Crystal; Space group; Method; Remark; Result
PdPt3Se3Te; Pm; MACE-MPA-0 (machine-learned potential); -; "conventional cell volume 187.3 Å³; number of atoms in the cell 8; volume per atom 23.42 Å³"
ilmenite-type magnesium metastannate; -; DFT-PBE; -; "conventional cell volume (hexagonal axes) 350.2 Å³; number of formula units Z 6"
barium palladium silicide (BaPd3Si5); C2/m; DFT-r2SCAN; -; "conventional cell volume 698.8 Å³; number of atoms in the cell 36"
WMo3 intermetallic; Fm-3m; DFT-r2SCAN; -; "conventional cell volume 251.4 Å³; number of formula units Z 4; volume per atom 15.71 Å³"
Fe2VAl intermetallic; F-43m; DFT-r2SCAN; -; "conventional cell volume 205.3 Å³; number of formula units Z 4"
LaRuGa intermetallic; P4/nmm; DFT-r2SCAN; -; "conventional cell volume (6 atoms) 137.5 Å³; volume per atom 22.91 Å³"
molybdenum tungsten sulfide (MoWS4); P-6m2; PBE+D3(BJ); -; "conventional cell volume 104.0 Å³; number of atoms in the cell 6"
scandium indium sulfide (ScInS2); R3m; DFT-r2SCAN; -; conventional cell volume (hexagonal axes, Z = 3) 273.0 Å³
sodium lithium lutetium oxide (NaLiLu2O4); I-4m2; DFT-PBEsol; -; "conventional cell volume 191.2 Å³; number of atoms in the cell 16; volume per atom 11.95 Å³"
thallium vanadium fluoride (TlVF6); R-3; SevenNet-0 (machine-learned potential); doubtful: it relaxed to a cell whose proportions differ from the given one's by over 8%; conventional cell volume (hexagonal axes, Z = 3) 492.3 Å³
ZnAl2SeTe3; P1; DFT-HSE06; -; "conventional cell volume 205.2 Å³; number of formula units Z 1"
Al4Se4TeS; Pmm2; PET-OMat-S+D3(BJ) (machine-learned potential); -; "conventional cell volume 540.0 Å³; number of formula units Z 2"
lanthanum oxyselenide; P-3m1; DFT-r2SCAN; -; "conventional cell volume 104.0 Å³; number of formula units Z 1; volume per atom 20.81 Å³"
gold lithium germanide (Au4Li4Ge); I4/mmm; DFT (LDA); -; "conventional cell volume 278.4 Å³; number of formula units Z 2"
Gd2CCl; R-3m; SevenNet-l3i5 (machine-learned potential); -; "conventional cell volume (hexagonal axes) 244.9 Å³; number of formula units Z 3"
scandium(III) telluride; R-3; DFT-PBEsol; -; conventional cell volume (hexagonal axes, Z = 6) 866.8 Å³